{"compound": "Y3GaSi", "space_group": "Cmmm", "method": "DFT-r2SCAN", "bulk modulus [GPa]": 72}
{"compound": "Sb₄(P₂Se₆)₃", "space_group": "P2₁/c, no. 14", "system": "(10-4)-oriented surface, outermost layer Se, subsurface Se and Se", "method": "r2SCAN+rVV10", "surface energy [J/m2]": 0.3}
{"compound": "SrNb2O6", "space_group": "P21/c", "system": "Cl on O's site, site 4e at 0.25 0.14 0.37", "method": "r2SCAN with HSE06 band edges", "remark": "further charges may be stable", "zero phonon line (hole capture at charge 0) [eV]": 4.09, "relaxation energy (hole capture at charge 0) [eV]": 0.54, "mean phonon energy (hole capture at charge 0) [meV]": 79, "lower bound on the Huang Rhys factor (hole capture at charge 0)": 6.8, "classical barrier to nonradiative capture (hole capture at charge 0) [eV]": 5.86, "emission peak if radiative (hole capture at charge 0) [eV]": 3.55}
{"compound": "mercury gold bromide HgAuBr₄", "space_group": "C2/c, no. 15", "method": "DFT-HSE06", "theoretical band gap [eV]": 1.3}
{"compound": "dicopper antimonide (Cu₂Sb)", "space_group": "P4/nmm, no. 129", "system": "antimony-121 Mössbauer spectra", "method": "DFT-r2SCAN", "isomer shift against InSb (Sb) [mm/s]": -0.34, "quadrupole coupling (Sb) [mm/s]": 3.58, "field gradient Vzz (Sb) [×10²¹ V/m²]": -8.17, "field gradient's asymmetry (Sb)": 0.00}
{"compound": "LuZnPO", "space_group": "C2/m, no. 12", "method": "vdW-DF2", "theoretical band gap [eV]": 1.2}
{"compound": "intermetallic Ba₂Zn₇Al", "space_group": "P-4m2, no. 115", "method": "DFT-r2SCAN", "elastic constant (C11) [GPa]": 88.9, "elastic constant (C12) [GPa]": 13.3, "elastic constant (C13) [GPa]": 37.3, "elastic constant (C33) [GPa]": 51.4, "elastic constant (C44) [GPa]": 27.9, "elastic constant (C66) [GPa]": 1.3}
{"compound": "SrNi2C2", "space_group": "C2", "method": "DFT-r2SCAN", "volume [Å³/atom]": 14}
{"compound": "zirconium gallium carbide Zr₄GaC₂", "space_group": "Cmcm, no. 63", "method": "DFT-r2SCAN", "formation energy [eV/atom]": -0.8}
{"compound": "Ba2AmS6", "space_group": "P42/nmc", "method": "DFT-HSE06", "theoretical band gap [eV]": 0.8}
{"compound": "barium dititanate (BaTi₂O₅)", "space_group": "C2, no. 5", "method": "DFT-HSE06", "theoretical least direct gap [eV]": 4.32, "density [g/cm³]": 5.11, "energy above competing phases [meV/atom]": 18, "experimental value": "density 5.2 g/cm³ (monoclinic, single crystal)"}
{"compound": "intermetallic RhCuGa₆", "space_group": "Cmmm, no. 65", "method": "DFT-r2SCAN", "volume [Å³/atom]": 17}
{"compound": "cesium chlorochromate (CsCrO₃Cl)", "space_group": "Pnma, no. 62", "method": "r2SCAN shifted to the HSE06 gap", "refractive index at 589 nm (along a)": 1.90, "refractive index at 589 nm (along b)": 1.91, "refractive index at 589 nm (along c)": 1.82}
{"compound": "strontium lanthanum cobalt oxide SrLa₂Co₃O₉", "space_group": "P-1, no. 2", "method": "r2SCAN+U", "nearest neighbours (Co–O) [Å]": 1.86, "nearest neighbours (La–O) [Å]": 2.43, "nearest neighbours (Sr–O) [Å]": 2.52}
{"compound": "B3 beryllium sulphide", "system": "-0.5% (111) biaxial strain", "method": "GW (G0W0 from r2SCAN)", "theoretical band gap [eV]": 4.7, "experimental value": "unstrained BeS (F-43m): band gap 5.5 eV"}
{"compound": "BN", "system": "Fe migration by the interstitial mechanism, zinc-blende, charge 0, unpaired electrons: 2", "method": "RPA+ on r2SCAN's orbitals", "remark": "this method missed its lab check", "migration barrier (in all three dimensions) [eV]": 0.99}
{"compound": "rubidium chromium selenide RbCrSe₂", "space_group": "R3m, no. 160", "method": "HISS", "magnetic moment [μB/atom]": 0.8}
{"compound": "PbCoSiO₄", "space_group": "P6₃, no. 173", "system": "temperature: 300", "method": "Boltzmann equation in r2SCAN+U", "mean width of the phonons, as a share of their frequency, in r2SCAN+U at 300 K [%]": 4.4, "share of the lattice thermal conductivity that is tunnelling between modes in r2SCAN+U at 300 K [%]": 38}
{"compound": "Cu4Zn2Ge", "space_group": "Cmmm", "method": "DFT-r2SCAN", "interband ε2 (0.5 eV)": 85, "interband ε2 (0.75 eV)": 54, "interband ε2 (1 eV)": 47, "interband ε2 (1.25 eV)": 32, "interband ε2 (1.5 eV)": 21, "interband ε2 (2 eV)": 15}
{"compound": "intermetallic MoRu₄Co", "space_group": "R3, no. 146", "system": "+1.6% (0001) biaxial strain", "method": "PET-OMat-S (machine-learned potential)", "lowest optical phonon at the zone centre (negative if imaginary) [cm⁻¹]": 140.0}
{"compound": "Ag₂SnSiTe₄", "space_group": "Fmm2, no. 42", "system": "300 K", "method": "r2SCAN+rVV10", "cubic forces at classical thermal displacements percent of harmonic": 24, "four phonon percent of heat carrying phonons scattering": 24, "tunnelling percent of conductivity": 23}
{"compound": "intermetallic Nb₄Ru₄Ir", "space_group": "I4/mmm, no. 139", "method": "DFT-r2SCAN", "mean Bader basin volume (Nb) [Å³]": 14.3, "mean Bader basin volume (Ru) [Å³]": 16.6, "mean Bader basin volume (Ir) [Å³]": 17.3}
{"compound": "Sc6SbSe5", "space_group": "C2/m", "method": "DFT-r2SCAN", "mean Bader basin volume (Sc) [Å³]": 11.7, "mean Bader basin volume (Sb) [Å³]": 35.8, "mean Bader basin volume (Se) [Å³]": 29.7}
{"compound": "rhombohedral bismuth", "method": "r2SCAN+rVV10", "shear modulus [GPa]": 16, "Young's modulus [GPa]": 42, "experimental value": "shear modulus 12 GPa (static), Young's modulus 31.7 GPa (in tension)"}
{"compound": "Cs₂Pa(BO₃)₂", "space_group": "R-3m, no. 166", "method": "DFT-r2SCAN", "nearest neighbours (B–O) [Å]": 1.38, "nearest neighbours (Pa–O) [Å]": 2.28, "nearest neighbours (Cs–O) [Å]": 3.06}
{"compound": "potassium manganese chloride K₃MnCl₅", "space_group": "I4/mcm, no. 140", "system": "spin-unpolarized", "method": "DFT-r2SCAN", "theoretical band gap [eV]": 0.0}
{"compound": "intermetallic Rh₆AuGa₅", "space_group": "Cmmm, no. 65", "method": "DFT-r2SCAN", "permittivity at 633 nm (ε1)": 3.1, "permittivity at 633 nm (ε2)": 19}
{"compound": "intermetallic Sc₂RuIn", "space_group": "P4/mmm, no. 123", "method": "DFT-r2SCAN", "mean interband ε2 from 800 to 2500 nm": 23}
{"compound": "rock-salt RbCl", "space_group": "Fm-3m", "method": "r2SCAN+rVV10", "rms displacement along one axis at 0 K (Rb) [Å]": 0.056, "rms displacement along one axis at 0 K (Cl) [Å]": 0.068}
{"compound": "scandium selenide Sc₃Se₅", "space_group": "C2/m, no. 12", "method": "r2SCAN+rVV10", "density [g/cm³]": 4.63, "energy above competing phases [meV/atom]": 67, "cohesive energy [eV/atom]": 5.05}
{"compound": "mercury tin arsenide HgSnAs₂", "space_group": "I-42d, no. 122", "system": "temperature: 300, grain: 20, mass of: Hg, mass: 112.4", "method": "Boltzmann equation in r2SCAN+rVV10, with Hg's mass set to 112.4", "mean width of the phonons, as a share of their frequency, at 300 K by the Boltzmann equation in r2SCAN, with one element's mass changed [%]": 2.92, "share of the lattice thermal conductivity that is tunnelling between modes at 300 K by the Boltzmann equation in r2SCAN, with one element's mass changed [%]": 7.31, "share of the heat-carrying phonons' scattering that is by four-phonon collisions at 300 K by the Boltzmann equation in r2SCAN, with one element's mass changed [%]": 38.4, "free path beyond which half of the heat is carried at 300 K by the Boltzmann equation in r2SCAN, with one element's mass changed [nm]": 12.8}
{"compound": "Zr6MoZn5", "space_group": "Cmmm", "method": "DFT-r2SCAN", "permittivity at 633 nm (ε1)": 8.8, "permittivity at 633 nm (ε2)": 26}